[r²SCAN + spin-orbit coupling] Y2CH2 (P-3m1) (remark: The undoped crystal's own electrons and holes change the coefficient by 10 μV/K or more up to 10²⁰ per cm³ at 300 K, up to 10²⁰ at 600 K and up to 10²⁰ at 900 K, and the second set's often at heavier doping and lower temperature too. Those values, of which some even have their sign reversed, hang on the overlap, and on giving electrons and holes the same relaxation time. r2SCAN can close a real gap. HSE06 gives these bands no gap): conductivity-to-relaxation-time ratio (undoped, a direction, 300 K) = 25 ×10¹⁸ per Ω m s, conductivity-to-relaxation-time ratio (undoped, a direction, 600 K) = 26 ×10¹⁸ per Ω m s, conductivity-to-relaxation-time ratio (undoped, a direction, 900 K) = 28 ×10¹⁸ per Ω m s, c-axis electrical conductivity per relaxation time σ/τ of the undoped material at 300 K = 36 ×10¹⁸ per Ω m s, c-axis electrical conductivity per relaxation time σ/τ of the undoped material at 600 K = 38 ×10¹⁸ per Ω m s, c-axis electrical conductivity per relaxation time σ/τ of the undoped material at 900 K = 42 ×10¹⁸ per Ω m s
[r²SCAN + spin-orbit coupling] Ca2ZnP2 (Cmc21), holes: maximum power factor per unit relaxation time (PF/τ) for Seebeck magnitudes ≥ 100 μV/K at 300 K = 5.8 ×10¹⁰ W/(m K² s)